PBEsol+DMFT predicts that NbZr2CN2 (Imm2) (on the lattice of HfZr2CN2) has an electronic specific heat coefficient Cel/T of 4.998 mJ/(mol K²).
r2SCAN predicts that Cu3SiS4 (Pmn2_1) has an energy above the convex hull of 0.0 meV/atom, an E_coh of 4.05 eV per atom, an electronic DOS g(EF) of 0.63 per eV per atom, a band-structure Sommerfeld coefficient γ_band of 11.84 mJ/(mol K²) and a density of 4.14 g cm⁻³.
r2SCAN predicts that V6MoRh (Cmmm) has an energy above the convex hull of 7 meV/atom, an E_coh of 5.11 eV per atom, an electronic DOS g(EF) of 0.76 per eV per atom, a band-structure Sommerfeld coefficient γ_band of 14.32 mJ/(mol K²) and a density of 7.77 g cm⁻³.
r2SCAN+rVV10 predicts that amorphous Te66Ge18Ga16 (remark: a learned potential made the glass) has a vibrational entropy (300 K) of 5.53 k_B per atom and a ZPVE of 20.9 meV/atom.